Calculated properties

compound & space group & method & remark & result \\
\hline
Ba$_{2}$CuMg & R3m & DFT (r2SCAN) & - & unit cell volume (hexagonal axes) 507.5 Å³; number of formula units Z 3 \\
C8H21NO4S & P-1 & SevenNet-l3i5+D3(BJ) (machine-learned potential) & doubtful: the cell isn't fully relaxed & unit cell volume (Z = 2) 561.6 Å³; volume per atom 8.023 Å³ \\
PoSn & F$\bar{4}$3m & OFR2 & - & unit cell volume (8 atoms) 370.9 Å³ \\
ZrGaInAl & Pmmm & hybrid DFT (HSE06) & - & unit cell volume (Z = 1) 75.54 Å³; volume per atom 18.88 Å³ \\
O$_{5}$SnW & Cm & PET-MAD-S 1.6 (machine-learned potential) & - & unit cell volume (Z = 6) 539.2 Å³ \\
Fe$_{2}$HfSe$_{4}$ & P$\bar{1}$ & r2SCAN+rVV10 & - & unit cell volume (Z = 14) 2285 Å³ \\
AuLaPt & P$\bar{6}$2m & DFT (r2SCAN) & - & unit cell volume 203.8 Å³; number of atoms in the cell 9; volume per atom 22.65 Å³ \\
Al$_{3}$Sn & P6$_{3}$/mmc & PET-OMAD-S (machine-learned potential) & - & unit cell volume (Z = 2) 151.6 Å³ \\
PtSiTi & P6$_{3}$mc & PET-OMat-S (machine-learned potential) & - & unit cell volume 93.69 Å³; number of formula units Z 2 \\
AlPSZn & Pmn2$_{1}$ & DFT (r2SCAN) & - & unit cell volume (Z = 2) 160.4 Å³; volume per atom 20.05 Å³ \\
As$_{3}$Ga$_{4}$P & R3m & DFT (LDA) & - & unit cell volume (hexagonal axes) 524.7 Å³; number of formula units Z 3 \\
Al$_{6}$Se$_{5}$Te & C2/m & HISS & - & unit cell volume (Z = 2) 497.1 Å³ \\
KCNSe & P21/c & PET-MAD-S 1.6 (machine-learned potential) & - & unit cell volume (Z = 4) 394.6 Å³; volume per atom 24.66 Å³ \\
Br$_{6}$GaPbTl & P3 & MS2 & - & unit cell volume (Z = 1) 304.9 Å³; volume per atom 33.88 Å³ \\
F$_{2}$Na$_{5}$O$_{4}$V & P2$_{1}$ & DFT (r2SCAN) & - & unit cell volume 314.2 Å³; number of formula units Z 2 \\
LiVSeS2 & Cm & hybrid DFT (HSE06) & - & unit cell volume 237.2 Å³; number of atoms in the cell 10 \\
O$_{4}$TaTl$_{3}$ & P6$_{3}$ & r2SCANh & - & unit cell volume 399.5 Å³; number of atoms in the cell 16 \\
FeNaO$_{8}$P$_{2}$ & P$\bar{1}$ & r2SCAN+U & - & unit cell volume 144.4 Å³; number of atoms in the cell 12 \\
CoGeLa$_{2}$Si & Cm & DFT (r2SCAN) & - & unit cell volume (Z = 4) 454.9 Å³ \\
rock-salt yttrium nitride & - & PET-OMAD-S (machine-learned potential) & - & unit cell volume 114.4 Å³; number of atoms in the cell 8; volume per atom 14.30 Å³ \\
Ge$_{3}$O$_{9}$PbSi & P$\bar{6}$c2 & MACE-MPA-0 (machine-learned potential) & - & unit cell volume (28 atoms) 383.0 Å³ \\
rhombohedral aluminum fluoride & - & DFT-PBE & - & unit cell volume (hexagonal axes) 278.9 Å³; number of atoms in the cell 24 \\
Hf$_{2}$Mn$_{9}$Nb & R$\bar{3}$m & DFT (r2SCAN) & - & unit cell volume (hexagonal axes, Z = 3) 547.6 Å³ \\
FeNi$_{4}$ & I4/m & DFT-PBEsol & - & unit cell volume 105.4 Å³; number of formula units Z 2 \\